First-principles data

W8In5O20 in P21/c by r2SCAN -> volume of the unit cell 875.8 Å³, number of atoms in the cell 66
4H-Cu in P63/mmc by PET-OMAD-S (machine-learned potential) -> cell volume V 45.31 Å³, number of atoms in the cell 4
Li2Cd2PBi in R3m by r2SCAN -> cell volume V (hexagonal axes, 18 atoms) 408.3 Å³
Cu6ZrY2 in P6/mmm by PET-OMat-S (machine-learned potential) -> volume of the conventional unit cell (9 atoms) 155.3 Å³, volume per atom 17.25 Å³
Ga2La in P6/mmm by r2SCAN -> unit cell volume (Z = 1) 71.76 Å³, volume per atom 23.92 Å³
Cd2ZnSSe2 in P3m1 by r2SCAN -> unit cell volume (12 atoms) 307.3 Å³
B8AsP3Sb4 in C2 by PET-OMAD-S (machine-learned potential) -> unit cell volume 466.5 Å³, number of formula units Z 2, volume per atom 14.58 Å³
MoCrPt6 in P4/mmm by MACE-MPA-0 (machine-learned potential) -> unit cell volume 123.3 Å³, number of formula units Z 1
Ga2Ag3Ni3 in Pmmm by MACE-MPA-0 (machine-learned potential) -> volume of the conventional unit cell (Z = 1) 114.4 Å³
SnNaP in R3m by HSE06 -> unit cell volume (hexagonal axes) 233.6 Å³, number of atoms in the cell 9
VSCl in C2/m by rev-vdW-DF2 -> unit-cell volume 217.9 Å³, number of atoms in the cell 12, volume per atom 18.16 Å³
GaVO2 in R-3m by PBEsol -> unit cell volume (hexagonal axes) 129.2 Å³, number of atoms in the cell 12